{"formula": "KCuO", "sg": "I4/mmm", "xc": "r²SCAN", "cell volume (24 atoms) [Å³]": 467.8}
{"formula": "CrRu5", "sg": "Cm", "xc": "GGA-PBEsol", "unit cell volume (12 atoms) [Å³]": 156.3}
{"formula": "Li6CuAl", "sg": "P-6m2", "xc": "r²SCAN", "remark": "doubtful", "volume of the unit cell (Z = 1) [Å³]": 129.6}
{"formula": "In4Ga3AlN8", "sg": "Pm", "xc": "GGA-PBE", "conventional cell volume [Å³]": 219.2, "number of formula units Z": 1}